Computed values

| compound | space group | functional | remark | result |
|---|---|---|---|---|
| Cd7S2Te5 | R3m | DFT (PBEsol) | - | volume of the conventional unit cell (hexagonal axes) 1314 Å³; number of atoms in the cell 42 |
| potassium copper indium chloride KCuInCl5 | C2/c | r2SCAN+rVV10 | - | volume of the conventional unit cell (32 atoms) 821.1 Å³; volume per atom 25.66 Å³ |
| Hf3ScNi3TlTe8 | Cm | DFT (r2SCAN) | - | volume of the conventional unit cell (Z = 2) 1020 Å³ |
| C14H15ClN2O2S | P-1 | r2SCAN+rVV10 | - | volume of the conventional unit cell 708.4 Å³; number of atoms in the cell 70 |
| copper tin antimonide CuSn8Sb | C222 | MACE-MPA-0 (machine-learned potential) | - | volume of the conventional unit cell (20 atoms) 540.3 Å³ |
| Sn2Zn2SbP3 | C2 | r2SCAN+rVV10 | - | volume of the conventional unit cell 389.0 Å³; number of formula units Z 2 |
| indium gallium aluminum oxide In2GaAlO6 | R3 | PBE+D3(BJ) | - | volume of the conventional unit cell (hexagonal axes, 30 atoms) 324.4 Å³; volume per atom 10.81 Å³ |
| GeN | Pnnm | DFT (r2SCAN) | - | volume of the conventional unit cell 116.7 Å³; number of atoms in the cell 8; volume per atom 14.59 Å³ |
| manganese cobalt sulfide Mn3Co3S8 | R-3m | DFT (PBE) | - | volume of the conventional unit cell (hexagonal axes, Z = 3) 651.1 Å³; volume per atom 15.50 Å³ |
| barium ruthenium phosphide Ba3Ru2P4 | Pnma | DFT (r2SCAN) | - | volume of the conventional unit cell (Z = 4) 926.6 Å³; volume per atom 25.74 Å³ |
| In2SeI4 | I4/mmm | DFT (PBEsol) | - | volume of the conventional unit cell (Z = 2) 533.3 Å³ |
| Al3GaPAs3 | Amm2 | DFT (PBE) | - | volume of the conventional unit cell 366.0 Å³; number of atoms in the cell 16; volume per atom 22.87 Å³ |
| Ba-Sr-Mg compound Ba3SrMg4 | P4/mmm | DFT (r2SCAN) | - | volume of the conventional unit cell 324.1 Å³; number of formula units Z 1; volume per atom 40.51 Å³ |
| Sc-Pd-Ag compound ScPdAg | I4mm | SCAN | - | volume of the conventional unit cell (Z = 2) 104.8 Å³ |
| Pb5Hg2S4Se3 | R3m | HISS | - | volume of the conventional unit cell (hexagonal axes) 1108 Å³; number of formula units Z 3 |
| Mg-Ga compound Mg7Ga | P-6m2 | DFT (r2SCAN) | - | volume of the conventional unit cell 170.2 Å³; number of formula units Z 1 |
| Pd3Ag | I4/mmm | DFT (r2SCAN) | - | volume of the conventional unit cell 247.2 Å³; number of atoms in the cell 16; volume per atom 15.45 Å³ |
| PbSiC | Cm | r2SCAN+SOC | - | volume of the conventional unit cell (Z = 4) 271.3 Å³; volume per atom 22.60 Å³ |
| Pb2SeS | P4/mmm | MACE-MPA-0 (machine-learned potential) | - | volume of the conventional unit cell 115.3 Å³; number of formula units Z 1; volume per atom 28.83 Å³ |
| half-Heusler RhZrSb | - | PET-OMat-S+D3(BJ) (machine-learned potential) | - | volume of the conventional unit cell 244.3 Å³; number of formula units Z 4 |
| iridium vanadium oxide IrV3O8 | Imm2 | DFT (r2SCAN) | - | volume of the conventional unit cell 241.7 Å³; number of atoms in the cell 24 |
| scandium indium nitride Sc2InN3 | I4/mmm | SevenNet-0 (machine-learned potential) | - | volume of the conventional unit cell (Z = 2) 143.5 Å³ |
| Ti-Ir-Cu compound TiIr2Cu | I4/mmm | DFT (PBEsol) | - | volume of the conventional unit cell 109.1 Å³; number of atoms in the cell 8 |
| HSF | P212121 | rev-vdW-DF2 | doubtful: it relaxed to a cell whose proportions differ from the given one's by over 8% | volume of the conventional unit cell 143.3 Å³; number of atoms in the cell 12 |